DFT results

| crystal | theory | volume of the unit cell [Å³] | number of atoms in the cell |
|---|---|---|---|
| hcp Er | revPBE+D3 | 59.34 | 2 |